chalcopyrite BeSnAs₂, Be-site vacancy by r2SCAN with HSE06 band edges -> luminescence band width at 300 K for capture of an electron by the defect with charge -1 0.24 eV
Na3USe4 in Cmmm by r2SCAN+rVV10 -> convex hull distance ΔE_hull 27 meV per atom, cohesive energy per atom 3.92 eV/atom, crystallographic density Dx 5.13 g/cm³, formation energy per atom including spin-orbit coupling -1.410 eV/atom